Simulation summary

* monoclinic Hf₂ZrO (Cc, No. 9), (3 0 1̄) facet: r2SCAN meta-GGA surface energy 2.08 J/m2
* monoclinic Sc₅NbN₆ (C2/m, No. 12): r2SCAN meta-GGA interband ε2 (3 eV) 3.4, interband ε2 (5 eV) 6.3
* tetragonal LuBiO₄ (I4₁/amd, No. 141): r2SCAN meta-GGA (remark: doubtful: two programs disagree under PBEsol) calculated band gap 1.06 eV
* trigonal ordered Hf₀.₅Ti₁.₅CAs (P3m1, No. 156): r2SCAN meta-GGA interband ε2 (3 eV) 15, interband ε2 (5 eV) 11